First-principles data

[r2SCAN+rVV10] orthorhombic K2ZrTeSe2 (Cmcm, #63): formation energy relative to the convex hull = 5 meV/atom, cohesive energy (E_coh) = 4.08 eV per atom, volumetric mass density = 3.79 g/cm^3, SOC-corrected formation energy = -1.459 eV per atom